ZrAs$_2$Se (P4mm) / r2SCAN+rVV10 / spectral extent of optical hyperbolicity: 0.78 eV / mean ε2 over 800–2500 nm (interband only, no Drude term): 27
ordered ScTe$_{0.5}$Se$_{0.5}$ (R$\bar{3}$m) / DFT-r2SCAN / spectral extent of optical hyperbolicity: 0.67 eV / mean ε2 over 800–2500 nm (interband only, no Drude term): 17
Y$_2$Ni$_7$Zn$_3$ (P2/m) / DFT-r2SCAN / spectral extent of optical hyperbolicity: 0.00 eV / mean ε2 over 800–2500 nm (interband only, no Drude term): 48
Sc$_4$IrPt$_2$ (R$\bar{3}$m) / DFT-r2SCAN / spectral extent of optical hyperbolicity: 0.00 eV / mean ε2 over 800–2500 nm (interband only, no Drude term): 26